Calculated properties

Crystal & Symmetry & Functional & Result \\
\hline
Tl2CuAuTe2 & Pmn21, No. 31 & r2SCAN+rVV10 & unit cell volume (12 atoms) 312.4 Å³ \\
Sn3Sc2Se3Te3 & C2/m, No. 12 & r²SCAN & unit cell volume (Z = 2) 630.1 Å³ \\
Cs4ZnP2 & R-3m & PBEsol & unit cell volume (hexagonal axes, 21 atoms) 859.6 Å³ \\
Au3Sn & I4/mmm, No. 139 & r²SCAN & unit cell volume 152.1 Å³; number of atoms in the cell 8; volume per atom 19.01 Å³ \\
PtCoNi & P3m1, No. 156 & PBEsol & unit cell volume 74.09 Å³; number of atoms in the cell 6; volume per atom 12.35 Å³ \\
HfSnS2Se2 & C2, No. 5 & r²SCAN & unit cell volume (12 atoms) 372.7 Å³ \\
Li4Ca3Si2N6 & C2/m, No. 12 & r2SCAN+rVV10 & unit cell volume 330.6 Å³; number of formula units Z 2 \\
Ba3YAl2O8 & P2/c, No. 13 & r²SCAN & unit cell volume 444.6 Å³; number of formula units Z 2 \\
Sr2NbN3 & C2/c, No. 15 & HSE06 & unit cell volume 846.2 Å³; number of atoms in the cell 48 \\
Fe2Zn2OS3 & C222, No. 21 & PET-OMat-S (machine-learned potential) & unit cell volume 260.6 Å³; number of formula units Z 2 \\
Mg3HgSe4 & Pmm2, No. 25 & SevenNet-l3i5 (machine-learned potential) & unit cell volume 223.8 Å³; number of formula units Z 1; volume per atom 27.98 Å³ \\
NaHf4N5 & Immm, No. 71 & r²SCAN & unit cell volume 234.0 Å³; number of atoms in the cell 20; volume per atom 11.70 Å³ \\
Lu6PtGe2Si7 & Pm, No. 6 & r²SCAN & unit cell volume 308.0 Å³; number of formula units Z 1 \\
LiPd2Tl & I4/mmm, No. 139 & r²SCAN & unit cell volume 129.1 Å³; number of formula units Z 2 \\
AgAuNi6In2 & Cm, No. 8 & PBEsol & unit cell volume (Z = 2) 272.6 Å³; volume per atom 13.63 Å³ \\
InSnSeI & P3m1 & r2SCAN+rVV10 & unit cell volume 132.6 Å³; number of atoms in the cell 4 \\